{"formula": "PtIrO4", "sg": "I41md", "xc": "r2SCAN", "volume of the conventional unit cell (Z = 4) [Å³]": 258.2}
{"formula": "MgTaSbO6", "sg": "P321", "xc": "r2SCAN+rVV10", "volume of the conventional unit cell (27 atoms) [Å³]": 292.4}
{"formula": "manganese mononitride (MnN)", "sg": "P6_3/mmc", "xc": "r2SCAN", "volume of the conventional unit cell [Å³]": 74.00, "number of atoms in the cell": 8, "volume per atom [Å³]": 9.250}
{"formula": "Sb2Se2S", "sg": "Pnma", "xc": "PBE+D3(BJ)", "volume of the conventional unit cell [Å³]": 510.9, "number of atoms in the cell": 20}